Simulation summary

PBEsol predicts that CoNiSi2 in P21 has a volume of the conventional unit cell of 86.29 Å³ and a number of atoms in the cell of 8.